Computed values

Q: What does DFT-LDA give for CaPS3 in C2/m?
A: The cell volume (20 atoms) is 454.1 Å³.